| crystal | space group | system | functional | remark | result |
|---|---|---|---|---|---|
| K4Mg2TiIrO6F6 | I4/mmm, #139 | - | r2SCAN+rVV10 | - | elastic shear modulus 80 GPa; E 196 GPa |
| Ti4TaFe | C2/m, #12 | - | r2SCAN meta-GGA | - | average atomic basin volume of titanium from Bader analysis 12.4 Å3; average atomic basin volume of tantalum from Bader analysis 24.1 Å3; average atomic basin volume of iron from Bader analysis 20.9 Å3 |
| BaGaF5 | P212121, #19 | - | r2SCAN meta-GGA | - | u_rms(Ba) along a at 298 K 0.104 Å; square root of the b-axis mean-square displacement of Ba at 298 K 0.098 Å; 298 K rms displacement ⟨u_c²⟩^(1/2) of barium atoms 0.092 Å; u_rms(Ga) along a at 298 K 0.090 Å; square root of the b-axis mean-square displacement of Ga at 298 K 0.087 Å; 298 K rms displacement ⟨u_c²⟩^(1/2) of gallium atoms 0.080 Å |
| ZnBeGe2N4 | I-4, #82 | V_{N} defect | r2SCAN with HSE06 band edges | - | unpaired-electron count n_unp at a net charge of +1 0.00; unpaired-electron count n_unp at a net charge of 0 1; unpaired-electron count n_unp at a net charge of -1 0.00 |
| Na5TlO4 | Pbca | - | HSE06 hybrid DFT | - | computed VBM–CBM gap 2.55 eV |
| non-crystalline Fe0.56Ta0.11B0.33 | - | - | r2SCAN meta-GGA | a learned potential made the glass | density ρ 8.862 g/cm3; CN_avg 11.7; avg. bond length 2.434 Å; ΔEf -0.0678 eV/atom |
| LiAgTe | Cmme, #67 | - | MACE-MPA-0 (machine-learned potential) | - | lowest q = 0 optical phonon frequency ν_opt (minus sign if imaginary) 19.56 cm^-1 |
| SrCaGaGeN | P21/m, #11 | valence-band holes | r2SCAN + spin-orbit coupling | The undoped crystal's own electrons and holes change the coefficient by 10 μV/K or more up to 10¹⁸ per cm³ at 300 K, up to 10¹⁹ at 600 K and up to 10²⁰ at 900 K, and the second set's often at heavier doping and lower temperature too. Those values hang on the gap, and on giving electrons and holes the same relaxation time. r2SCAN usually makes a gap too narrow. HSE06 gives these bands a gap of 0.49 eV | Seebeck coefficient (1e+18 cm⁻³ doping, 300 K) 325 uV/K; Seebeck coefficient (1e+19 cm⁻³ doping, 300 K) 215 uV/K; Seebeck coefficient (1e+20 cm⁻³ doping, 300 K) 78 uV/K |
| LiGa4VO8 | C2/m, #12 | - | r2SCAN+U | - | number of 2p electrons per oxygen atom in filled states 5.0; occupied O 2p band center relative to the valence band maximum -4.07 eV |
| CaSbAs2 | P-1 | (101) surface | r2SCAN+rVV10 | - | E_vac − EF 4.71 eV |
| Cs2Ni2US4 | C2/m | - | r2SCAN meta-GGA | - | magnitude of ms(Ni) with SOC 0.84 Bohr magnetons; magnitude of ms(U) with SOC 1.75 Bohr magnetons; net spin moment μS from a spin-orbit calculation 0.11 μB per formula unit |
| TiRhCoTl | F-43m, #216 | - | SevenNet-0 (machine-learned potential) | - | isotropic aggregate VP 3.985 km s⁻¹; speed of sound (shear waves, polycrystal) 1.041 km s⁻¹; Debye temperature from elastic constants 141.4 K |
| InAl2As2Sb | Cm, #8 | on the lattice of InAl2P2Sb | DFT (PBEsol) | - | incompressibility 82 GPa |
| Pd3ScO6 | Cmmm | - | r2SCAN meta-GGA | - | spectral reflectance R(λ) at 450 nm 36 %; spectral reflectance R(λ) at 550 nm 41 %; spectral reflectance R(λ) at 633 nm 40 %; spectral reflectance R(λ) at 650 nm 39 % |
| Zr6GaBi2 | P-62m, #189 | - | r2SCAN meta-GGA | - | E_form -0.53 eV/atom |
| YAuAl2 | Cmcm | - | r2SCAN meta-GGA | - | elastic shear modulus 63.6 GPa; E 159 GPa; Poisson ratio 0.25; density ρ 7.31 g/cm3; modulus of hydrostatic compression 104 GPa; AU 0.37 |